First-principles data

formula; space group; system; theory; remark; result
Sr3Cr2TiO9; C2; -; r2SCAN+U; -; net magnetic moment 0.0 μB/atom
Mn10AlSi9N20; P1; neutral vacancy on the nitrogen sublattice; r2SCAN; -; change of the net moment by a vacancy -1 μB
CoRh2TiO6; R3; -; r2SCAN+U and HSE06; -; elastic constant (C15) 1.6 GPa
Y2AgF7; R-3m; p-type carriers; r2SCAN+SOC; The holes are so heavy that they may hop rather than move in bands, which the calculation assumes; "Seebeck coefficient at 900 K (doping 1e+18 per cm³) 843 μV/K; Seebeck coefficient at 900 K (doping 1e+19 per cm³) 644 μV/K; Seebeck coefficient at 900 K (doping 1e+20 per cm³) 446 μV/K; Seebeck coefficient at 900 K (doping 1e+21 per cm³) 249 μV/K"
C8H11N5O3; P-1; -; r2SCAN+rVV10; -; mean electron effective mass 3.50 m_e
ScNb2Al4; I4/mmm; -; r2SCAN; -; "quadrupole coupling size (Nb) 65.4 MHz; highest NQR line (Nb) 10.9 MHz; field gradient Vzz (Al) -3.49 ×10²¹ V/m²; field gradient's asymmetry (Al) 0.29; quadrupole coupling size (Al) 12.4 MHz; highest NQR line (Al) 3.65 MHz"
KAgC2; P4/mmm; -; LDA; -; volume 22 Å³/atom
Ba8Pt8WTe7O48; P312; -; r2SCANh; -; net magnetic moment 0.0 μB/atom
LiInCl4; C2/m; -; r2SCAN+rVV10; -; "quadrupole coupling size (In) 215 MHz; highest NQR line (In) 35.8 MHz"
Ni2PtSe4; P-1; -; r2SCAN; -; bulk modulus 86 GPa
ScIr2Ga7; I4/mmm; -; r2SCAN; -; states at the Fermi level 0.44 per eV per atom
Zr2SnSb2; P4/mbm; -; r2SCAN; -; "field gradient Vzz (Sb) 10.9 ×10²¹ V/m²; field gradient's asymmetry (Sb) 0.24; quadrupole coupling size (Sb) 143 MHz; highest NQR line (Sb) 42.3 MHz"